Simulation summary

Within HSE06 hybrid DFT, C16H26Cl2N4O4Pt (P-1) is found to have a theoretical least direct gap of 2.85 eV, a theoretical band gap with spin-orbit coupling of 2.86 eV and a theoretical least direct gap with spin-orbit coupling of 2.88 eV. tetragonal zinc cobalt sulfide (ZnCo3S4) (I-42m) was studied in r2SCAN meta-GGA, where its bulk modulus equals 74 GPa.